First-principles data

| Formula | Symmetry | Functional | Remark | Result |
|---|---|---|---|---|
| tetragonal V-Mn-Sn compound VMn2Sn | P4/mmm | TM | doubtful; another spin order may be lower | total spin moment 2.82 μB/formula unit |
| tetragonal CrHfCN | I-4m2 | GAM | another spin order may be lower | net moment m per formula unit 2.65 μB |
| trigonal Ge2Si5As | P-3m1 | r²SCAN+D4 | - | magnetic moment 0.00 μB/formula unit |
| tetragonal Mn6Zn2CSe | P4/mmm | PBEsol | another spin order may be lower | magnetic moment 11.99 μB per formula unit |
| trigonal Gd3H2O2Cl2 | P-3m1 | PBE | - | magnetic moment per formula unit 6.14 μB |
| monoclinic Ag3AsTe2S2 | C2 | r²SCAN+rVV10 | - | total magnetic moment 0.00 μB per formula unit |
| orthorhombic MgCd2S3 (magnesium cadmium sulfide) | Cmc2_1 | r2SCAN | - | net magnetic moment 0.00 μB per formula unit |
| tetragonal Li2CdTiO4 (lithium cadmium titanium oxide) | I-42m | HSE06 | - | total magnetic moment 0.00 μB per formula unit |
| monoclinic VOSe | C2/m | r²SCAN+rVV10 | the magnetic order is undecided | total magnetic moment per formula unit 1.04 μB |
| orthorhombic TlCuS (thallium copper sulfide) | Cmcm | r²SCAN+rVV10 | - | total spin moment per formula unit 0.00 μB |
| tetragonal Zr-Co-Cu-Sn compound Zr2CoCuSn2 | I-42d | r²SCAN+rVV10 | - | magnetic moment 0.00 μB per formula unit |
| tetragonal Rb2AgInF6 (rubidium silver indium fluoride) | I4/m | HSE06 | - | net moment m per formula unit 0.00 μB |